MoReS2Te2 (Imm2) by PET-MAD-S 1.6 (machine-learned potential) → volume of the unit cell (Z = 4) 524.6 Å³
Ta (#166) by GGA-PBEsol → unit cell volume (hexagonal axes) 163.4 Å³, number of atoms in the cell 9
C5H5BrClN (#29) by PET-OMat-S+D3(BJ) (machine-learned potential) → unit cell volume 657.3 Å³, number of atoms in the cell 52
Y4Mg3Pt2 (#10) by r²SCAN → cell volume V (9 atoms) 227.5 Å³
MgAu2Al (P4/mmm) by rMS-RPBEl → volume of the conventional unit cell (4 atoms) 66.82 Å³
Ba2CaWO6 (#12) by PET-OMat-S (machine-learned potential) → unit cell volume 309.1 Å³, number of formula units Z 2
NiTi2 (#225) by GGA-PBEsol → unit cell volume 191.9 Å³, number of atoms in the cell 12, volume per atom 15.99 Å³
ZrTaW2Ge2 (P4mm) by HSE → unit cell volume (6 atoms) 101.2 Å³
MoC2 (P6222) by GGA-PBE → unit-cell volume (9 atoms) 79.24 Å³
V2Se2Te (R3m) by rev-vdW-DF2 → unit cell volume (hexagonal axes) 316.9 Å³, number of formula units Z 3
Bi2SbTe3 (#164) by r²SCAN+rVV10 → unit cell volume (12 atoms) 411.8 Å³, volume per atom 34.32 Å³
Y6MnBi2 (P-62m) by r²SCAN+rVV10 → unit cell volume 259.9 Å³, number of atoms in the cell 9, volume per atom 28.88 Å³
Sb2Se3 (#164) by r²SCAN+rVV10 → cell volume (Z = 1) 138.2 Å³, volume per atom 27.64 Å³
Ca2SrTi2O7 (I4/mmm) by GGA-PBEsol → unit cell volume 289.8 Å³, number of atoms in the cell 24
HfTiSi2C4 (#156) by HSE → unit-cell volume 98.64 Å³, number of formula units Z 1, volume per atom 12.33 Å³
V9Au2Al (Pmmm) by r²SCAN → conventional cell volume (24 atoms) 344.6 Å³
CsAgZrTe2S (#11) by r²SCAN+rVV10 → cell volume V (12 atoms) 364.4 Å³
Ti3Mo2N5 (#166) by PET-OMat-S (machine-learned potential) → unit cell volume (hexagonal axes, 30 atoms) 293.5 Å³
Ru2Ni3Ag (P4/mmm) by r²SCAN-L → unit cell volume 77.25 Å³, number of formula units Z 1, volume per atom 12.87 Å³
Co3IrAl2Ga2 (Pmmm) by PET-OMat-S (machine-learned potential) → unit cell volume (Z = 1) 99.44 Å³
HgGa4Sb4Te (#8) by r²SCAN+rVV10 → volume of the conventional unit cell 591.4 Å³, number of formula units Z 2
Cd12As7Te2 (#12) by r²SCAN → cell volume V (Z = 2) 1169 Å³
LaPtGa2 (#63) by GGA-PBEsol → volume of the unit cell (Z = 4) 332.3 Å³
Pt4Pd4Bi (#139) by PET-MAD-S 1.6 (machine-learned potential) → cell volume V (Z = 2) 289.5 Å³, volume per atom 16.08 Å³
BaSeS (#2) by r²SCAN+rVV10 → unit cell volume 186.4 Å³, number of formula units Z 2
BeGaBS4 (#16) by HSEsol → cell volume V 113.2 Å³, number of formula units Z 1, volume per atom 16.17 Å³
CaCl2 (#225) by GGA-PBEsol → volume of the conventional unit cell (12 atoms) 291.3 Å³, volume per atom 24.28 Å³
CaSc7V7O28(SO4) (#8) by HSE → unit cell volume 1129 Å³, number of atoms in the cell 96
In3GaSe2S2 (#8) by HSE06+D3 (remark: doubtful: it relaxed to a cell whose proportions differ from the given one's by over 8%) → unit cell volume 417.1 Å³, number of formula units Z 2
Ba2Mn2O5 (#141) by r²SCAN → unit cell volume 585.4 Å³, number of atoms in the cell 36
Ba2Zr3Ir7Pt2Al5 (#99) by r²SCAN → unit cell volume 715.2 Å³, number of atoms in the cell 38
Cd5S2Se2Te (R3m) by r²SCAN → unit cell volume (hexagonal axes) 685.3 Å³, number of atoms in the cell 30